Calculated properties

| crystal | space group | theory | remark | B/G | longitudinal wave velocity [km/s] | transverse speed of sound [km/s] | average elastic wave velocity v_m [km/s] | characteristic Debye temperature Θ [K] | minimum lattice contribution to the thermal conductivity [W m-1 K-1] |
|---|---|---|---|---|---|---|---|---|---|
| Ca2YMoO6 | C2/m, No. 12 | r²SCAN+U | - | 2.21 | 7.27 | 3.86 | 4.32 | 544 | 1.5 |
| Ag2Sc2TiS6 | P-31m, No. 162 | r²SCAN | - | 3.29 | 4.77 | 2.22 | 2.50 | 276 | 0.70 |
| Fe2PtAu | Pmmm, No. 47 | r²SCAN | metallic, and in good metals electrons carry most of the heat | 2.33 | 4.41 | 2.30 | 2.58 | 315 | 0.85 |
| Sc3Mg7 | C2/m, No. 12 | r²SCAN | metallic, and in good metals electrons carry most of the heat | 1.78 | 6.05 | 3.43 | 3.81 | 400 | 0.89 |